Simulation summary

* orthorhombic Ba1 Ga3 La1 O7 (Cmm2, orthorhombic): r2SCAN EFG tensor eigenvalue V_zz for Ba -12.0 ×10²¹ V/m², (V_xx − V_yy)/V_zz at the Ba site 0.53, absolute value of eQV_zz/h at the barium nucleus 68.5 MHz, highest zero-field quadrupole resonance frequency of the Ba nuclei 35.8 MHz, EFG tensor eigenvalue V_zz for La -21.8 ×10²¹ V/m², (V_xx − V_yy)/V_zz at the La site 0.33
* tetragonal Cd1 Hg1 Mg2 Se4 (I-42m, tetragonal), electrons in the conduction band: r2SCAN + SOC S (600 K, doping 1e+18 cm⁻³) -346 μV/K, S (600 K, doping 1e+19 cm⁻³) -165 μV/K, S (600 K, doping 1e+20 cm⁻³) -52 μV/K
* triclinic La6 P2 Se3 Sn1 (P-1, triclinic), neutral V(P) center, 36-atom supercell: PBEsol density of states within about 0.4 eV of the Fermi energy 0.484 states/eV per atom
* hexagonal B1 O9 W1 Y3 (P6_3, hexagonal), temperature: 300 K: r2SCAN κ_ph 2.5 W/(m·K), monoisotopic lattice thermal conductivity 2.6 W/(m·K), lattice thermal conductivity κ_L for 100 nm grains 2.0 W/(m·K), thermal diffusivity α (lattice only) 1.0 mm²/s, ρc_v 2.52 MJ/(m³ K), anharmonic linewidth/frequency (heat-capacity-weighted, %) 2.7
* monoclinic Cs4 Se14 Zr3 (C2/c, monoclinic): r2SCAN + SOC spin splitting of the valence band 0.00 meV, valence-band spin-splitting coefficient α 0.00 eV Å, CB spin splitting 0.00 meV, SOC-induced spin-splitting parameter α (conduction band) 0.00 eV Å
* La6SbAs3S2 (C2/m): r2SCAN+rVV10 (remark: metallic, and in good metals electrons carry most of the heat) bulk/shear modulus ratio 1.71, longitudinal wave velocity 4.65 km s⁻¹, transverse acoustic velocity 2.67 km s⁻¹, v_m 2.96 km s⁻¹, T_D 287 K, minimal lattice thermal conductivity (k_min) 0.59 W/(m·K)
* orthorhombic diiridium trisulfide (Pbcn, orthorhombic): r2SCAN energy separation ΔE to the next valence band 0.10 eV
* monoclinic Cd1 Cu2 S1 Sn1 Te3 (Cm, monoclinic), Sb(Sn) center: r2SCAN+rVV10 with HSE06 band edges E_ZPL (hole capture, initial charge 0) 0.39 eV, Franck-Condon shift d_FC for capture of a hole by a center of charge 0 0.12 eV, avg. phonon energy (h⁺ capture at q = 0) 19 meV, Huang–Rhys factor S (lower bound, hole capture, q = 0) 6.4, classical activation barrier to radiationless hole capture at a centre of charge 0 0.15 eV, PL peak position for radiative hole capture by the 0 charge state 0.27 eV